With DFT-r2SCAN, we obtain for MgZn2Al6 (space group C2/m) an unscreened plasma energy of the conduction electrons of 9.81 eV, a lowest unscreened intraband plasma energy over electric-field directions of 9.14 eV, a position of the lowest plasmon resonance of 14.99 eV, a LSPR quality factor −ε′/ε″ (λ = 633 nm) of 1.2, a fraction of incident sunlight absorbed by an opaque specimen of 11 % and a luminous transmittance of a 10 nm thick film of 8 %.
Calculations on the barium nickel phosphide BaNi9P5 (space group P63/mmc, No. 194) with DFT-r2SCAN yield an unscreened plasma energy of the conduction electrons of 2.35 eV, a fraction of incident sunlight absorbed by an opaque specimen of 48 %, a luminous transmittance of a 10 nm thick film of 27 % and a mean imaginary part of the interband dielectric function from 800 to 2500 nm of 26.